First-principles data

cubic LiOsSnTa (space group F-43m) was studied in MS0, where its unit cell volume equals 247.1 Å³ and its number of atoms in the cell equals 16.
trigonal Li<sub>2</sub>O<sub>2</sub>Sr (space group P-3m1) was studied in r2SCAN meta-GGA, where its cell volume equals 178.5 Å³ and its number of formula units Z equals 3.
Within DFT (PBEsol), trigonal CdS<sub>2</sub>Sn (space group P-3m1) is found to have a unit cell volume (Z = 1) of 88.60 Å³.
monoclinic CaLiPtSr (space group Cm) was studied in DFT (PBEsol), where its unit cell volume equals 699.5 Å³ and its number of atoms in the cell equals 24.
Within r2SCAN meta-GGA, tetragonal Al<sub>4</sub>La<sub>2</sub>Pd<sub>3</sub>Pt (space group P-4m2) is found to have a unit cell volume (Z = 1) of 196.7 Å³.
Within r2SCAN meta-GGA, monoclinic Ni<sub>3</sub>P<sub>4</sub>V<sub>5</sub> (space group Pm) is found to have a volume of the conventional unit cell (12 atoms) of 141.6 Å³ and a volume per atom of 11.80 Å³.
Within r2SCAN meta-GGA, SiCP2 (space group Pmn21) is found to have a volume of the unit cell of 118.6 Å³ and a number of formula units Z of 2.
Within MACE-MPA-0 (machine-learned potential), orthorhombic Au<sub>3</sub>Pt (space group Pmmm) is found to have a cell volume of 69.41 Å³ and a number of formula units Z of 1.
B33 HfNi (space group Cmcm) was studied in r2SCAN meta-GGA, where its cell volume (Z = 4) equals 127.8 Å³.
Within AM05, rhombohedral Pb<sub>2</sub>SeTe (space group R3m) is found to have a volume of the unit cell (hexagonal axes, 12 atoms) of 501.9 Å³ and a volume per atom of 41.83 Å³.
orthorhombic Ca<sub>2</sub>IrLa<sub>2</sub>Ru<sub>3</sub>Sn<sub>4</sub> (space group Fmm2) was studied in r2SCAN+rVV10+SOC, where its unit cell volume (48 atoms) equals 1154 Å³ and its volume per atom equals 24.05 Å³.
Within r2SCAN meta-GGA, monoclinic Cu<sub>2</sub>NiO<sub>3</sub> (space group C2/m) is found to have a conventional cell volume (Z = 2) of 115.4 Å³.
Within r2SCAN meta-GGA, Sr2NiH5 (space group Pmn21) is found to have a unit-cell volume of 206.7 Å³ and a number of formula units Z of 2.
cubic NSn<sub>2</sub>Ti<sub>6</sub> (space group Fm-3m) was studied in r2SCAN meta-GGA, where its unit cell volume equals 578.5 Å³ and its number of atoms in the cell equals 36.
Within LAK, tetragonal CaSiTe<sub>4</sub>Zn (space group I-4) is found to have a volume of the conventional unit cell of 517.9 Å³, a number of atoms in the cell of 14 and a volume per atom of 36.99 Å³.
Within HSE06 hybrid DFT, tetragonal Cl<sub>2</sub>CuK (space group I-42d) is found to have a cell volume V of 408.6 Å³, a number of formula units Z of 4 and a volume per atom of 25.54 Å³.